Computed values

- vanadium(V) oxide (#33): r2SCAN meta-GGA magnetic moment per formula unit 0.00 μB
- Ti3Cu2Hg2Zn2 (I4/mmm): r2SCAN meta-GGA (remark: the magnetic order is undecided) magnetic moment 2.75 μB/formula unit